Experimentally, unstrained TiC (Fm-3m) has a resistivity of 68.2 μΩ cm (298 K, 100% dense). Experimentally, unstrained TiC (cubic, Fm-3m) has a resistivity of 52.5 μΩ cm. DFT-r2SCAN gives rock-salt TiC [Fm-3m] (+1.5% uniaxial strain along [001], other dimensions held) a lowest zone-center optical phonon frequency (negative if imaginary) of 471.3 cm-1, a phonon-limited basal-plane resistivity at room temperature of 12.47 micro-ohm cm, a phonon-limited resistivity along the c axis at room temperature of 13.42 micro-ohm cm, an e-ph coupling constant of 0.216 and a conduction-electron mean free path at room temperature of 21.09 nm.